DFT results

CaLi₂Br₄ (C2/m) was studied in rev-vdW-DF2, where its calculated Eg equals 4.5 eV.